## ScGa(BO3)2 (R-3, #148)
r2SCAN meta-GGA results
Debye sound velocity: 5.40 km/s
maximum sound velocity over all directions: 10.00 km/s
minimum sound velocity over all directions: 4.13 km/s
acoustic impedance Z (polycrystal): 36.9 MRayl
minimum lattice thermal conductivity at 300 K (Cahill model): 1.62 W/mK

## Cu3AlSe4 (I-42m)
r2SCAN meta-GGA results
remark: metallic, and in good metals electrons carry most of the heat
Debye sound velocity: 2.02 km/s
maximum sound velocity over all directions: 4.57 km/s
minimum sound velocity over all directions: 1.06 km/s
acoustic impedance Z (polycrystal): 22.6 MRayl
minimum lattice thermal conductivity at 300 K (Cahill model): 0.54 W/mK

## Al2TeS2 (I4_1md, #109)
r2SCAN meta-GGA results
Debye sound velocity: 2.96 km/s
maximum sound velocity over all directions: 4.69 km/s
minimum sound velocity over all directions: 2.28 km/s
acoustic impedance Z (polycrystal): 14.0 MRayl
minimum lattice thermal conductivity at 300 K (Cahill model): 0.59 W/mK

## Be2GeS4 (P-42m, #111)
r2SCAN meta-GGA results
Debye sound velocity: 4.55 km/s
maximum sound velocity over all directions: 7.43 km/s
minimum sound velocity over all directions: 3.31 km/s
acoustic impedance Z (polycrystal): 20.6 MRayl
minimum lattice thermal conductivity at 300 K (Cahill model): 1.06 W/mK